Simulation summary

Compound, Symmetry, Functional, Result
InSbSe4, P2/m, HSE06 with spin–orbit coupling, "undoped Seebeck coefficient (best conducting, 300 K) 195 μV/K; undoped Seebeck coefficient (best conducting, 600 K) 126 μV/K; undoped Seebeck coefficient (best conducting, 900 K) -155 μV/K; undoped Seebeck coefficient (second, 300 K) -263 μV/K; undoped Seebeck coefficient (second, 600 K) -190 μV/K; undoped Seebeck coefficient (second, 900 K) 72 μV/K"
monoclinic ordered ZnSnSb1.5As0.5, #5, HSE06 with spin–orbit coupling, undoped Seebeck coefficient (300 K) -377 μV/K; undoped Seebeck coefficient (600 K) -198 μV/K; undoped Seebeck coefficient (900 K) -137 μV/K